{"compound": "ZnMnO3", "space_group": "Cmcm", "method": "DFT-PBEsol", "unit cell volume (Z = 4) [Å³]": 270.7}
{"compound": "ordered Ga0.875Al0.125P", "space_group": "P-4m2", "method": "MACE-MPA-0 (machine-learned potential)", "unit cell volume [Å³]": 333.9, "number of atoms in the cell": 16}
{"compound": "Li2AgAsSe2S2", "space_group": "Fmm2", "method": "DFT-r2SCAN", "unit cell volume [Å³]": 721.2, "number of formula units Z": 4, "volume per atom [Å³]": 22.54}
{"compound": "NaTl-type LiZn", "method": "DFT-PBE", "unit cell volume (Z = 8) [Å³]": 235.6, "volume per atom [Å³]": 14.73}
{"compound": "SnSi7", "space_group": "P-43m", "method": "DFT-r2SCAN", "unit cell volume [Å³]": 173.9, "number of formula units Z": 1}
{"compound": "Nb5Ru", "space_group": "P4/mmm", "method": "SevenNet-0 (machine-learned potential)", "unit cell volume (Z = 1) [Å³]": 105.2}
{"compound": "InGaS2", "space_group": "P-6m2", "method": "rev-vdW-DF2", "unit cell volume [Å³]": 192.1, "number of formula units Z": 2}
{"compound": "Cu3Au2", "space_group": "I4/mmm", "method": "r2SCAN+rVV10", "unit cell volume [Å³]": 137.1, "number of atoms in the cell": 10}
{"compound": "Cs3AcF6", "space_group": "P2_1/c", "method": "DFT-r2SCAN", "unit cell volume (Z = 2) [Å³]": 526.6}
{"compound": "CaOs2B2", "space_group": "Fddd", "method": "DFT-r2SCAN", "unit cell volume [Å³]": 588.0, "number of formula units Z": 8}
{"compound": "K3PS4 (potassium tetrathiophosphate)", "space_group": "I-43m", "method": "PET-MAD-S 1.6+D3(BJ) (machine-learned potential)", "unit cell volume [Å³]": 426.0, "number of atoms in the cell": 16}
{"compound": "γ-Au5Zn8", "space_group": "I-43m", "method": "PET-OMat-S (machine-learned potential)", "unit cell volume [Å³]": 839.1, "number of formula units Z": 4, "volume per atom [Å³]": 16.14}
{"compound": "CuBS2", "space_group": "I-42d", "method": "DFT-HSE06", "unit cell volume [Å³]": 226.0, "number of formula units Z": 4}
{"compound": "NiTiMoO6", "space_group": "Pbcn", "method": "r2SCAN+U", "unit cell volume [Å³]": 380.2, "number of atoms in the cell": 36, "volume per atom [Å³]": 10.56}
{"compound": "LiBSe2", "space_group": "I-42d", "method": "DFT-PBEsol", "unit cell volume [Å³]": 279.5, "number of atoms in the cell": 16, "volume per atom [Å³]": 17.47}
{"compound": "Ir3InB2", "space_group": "Pmma", "method": "DFT-r2SCAN", "unit cell volume (12 atoms) [Å³]": 153.5}
{"compound": "TiOCl (titanium(III) oxychloride)", "space_group": "Pmmn", "method": "BLYP", "remark": "it relaxed far from the starting structure", "unit cell volume (Z = 2) [Å³]": 182.0}
{"compound": "Y2ZnAl3", "space_group": "P6_3/mmc", "method": "DFT-HSE06", "unit cell volume (Z = 2) [Å³]": 241.2, "volume per atom [Å³]": 20.10}
{"compound": "Ta2MoO8", "space_group": "Cm", "method": "DFT-r2SCAN", "unit cell volume [Å³]": 304.5, "number of atoms in the cell": 22}
{"compound": "MgZn2As2", "space_group": "C2/m", "method": "DFT-PBEsol", "unit cell volume [Å³]": 187.4, "number of formula units Z": 2, "volume per atom [Å³]": 18.74}
{"compound": "BaPd3Ge", "space_group": "I4mm", "method": "DFT-PBEsol", "unit cell volume (Z = 2) [Å³]": 200.7}
{"compound": "Ti2NiAl7", "space_group": "I4/mmm", "method": "DFT-r2SCAN", "unit cell volume [Å³]": 592.8, "number of atoms in the cell": 40}
{"compound": "Cs2Pb2Cl5Br", "space_group": "Cmmm", "method": "DFT-PBEsol", "unit cell volume (20 atoms) [Å³]": 729.3, "volume per atom [Å³]": 36.46}
{"compound": "PbCd2Se3", "space_group": "Imm2", "method": "DFT-PBE", "unit cell volume (12 atoms) [Å³]": 402.4}